Calculated properties

Ga4Ca2Ba (space group Immm) by r²SCAN → principal EFG component Vzz at the Ba site -3.52 ×10²¹ V/m², η of the EFG at Ba 0.70, magnitude of the Ba quadrupole coupling constant 20.1 MHz, highest pure quadrupole resonance frequency of barium 10.8 MHz, principal EFG component Vzz at the Ca site 0.79 ×10²¹ V/m², η of the EFG at Ca 0.96
TaKSb2O6 (space group Pc) by r²SCAN → ρ_calc 5.35 g/cm^3, energy above the lowest-energy combination of other phases 129 meV/atom, E_coh 5.13 eV per atom
Si(110)/Ta5As4 interface by r²SCAN → interface energy per unit area 1.28 J m-2
TaCrGaO6 (space group P4_2nm) by r²SCAN → shortest Cr–O distance 1.89 Å, shortest Ta–O distance 1.95 Å, shortest Ga–O distance 1.96 Å
CuAu-ordered AlCuSe2, [110] axis strained uniaxially by +1.6% by rVV10 (remark: without LO-TO splitting) → highest Γ-point phonon frequency 352 cm⁻¹
LaCa2Se (space group P4/nmm) by r²SCAN → ρ_calc 3.44 g/cm^3, E_coh 3.73 eV per atom, total density of states (TDOS) at EF 0.629 per eV per atom
KTaS5 (space group P21/c), O on S's site, site 4e at 0.2 0.22 0.81 by HSE → transition level (0/2-) above Ev 1.80 eV, transition level (0/2-) below Ec 0.63 eV
SnFe3Ge2 (space group P6/mmm) by r²SCAN → shortest Fe–Ge distance 2.51 Å, shortest Fe–Sn distance 2.60 Å
Cu(111) on Li3PO4(010) (lithiophosphate structure) by r2SCAN+rVV10 with HSE06 band edges → electron barrier height 4.28 eV
Mo3TaB2C2 (space group Amm2) by r²SCAN → principal EFG component Vzz at the Ta site 22.6 ×10²¹ V/m², η of the EFG at Ta 0.01, magnitude of the Ta quadrupole coupling constant 1730 MHz, highest pure quadrupole resonance frequency of tantalum 371 MHz
Mn(N2H5)Cl3·2H2O (space group P2_1/c) by r2SCAN+U+rVV10 → formation energy from the elements -0.88 eV per atom
Pt4PdLa2As3 (space group P-4m2) by r²SCAN → principal EFG component Vzz at the La site 1.23 ×10²¹ V/m², η of the EFG at La 0.16, magnitude of the La quadrupole coupling constant 6.12 MHz, highest pure quadrupole resonance frequency of lanthanum 1.31 MHz